DFT results

Q: What does ensemble Monte Carlo (on r2SCAN's valleys corrected by HSE06, with an input set by hand) give for ordered Mg0.5Cd0.5SnP2 [#82] (bands: hse06, direction: fastest, kelvin: 300, field: 100, length: 50, height: 0.53) (remark: with an input chosen by hand)?
A: The electron ⟨v⟩ over the first 50 nm travelled at F = 100 kV/cm is 3.51 10⁷ cm/s and the electron mobility parallel to the electric field (Monte Carlo) is 2400 cm² V⁻¹ s⁻¹.